* L10 TiGa (P4/mmm, tetragonal): PBEsol volume 15.1 Å³ per atom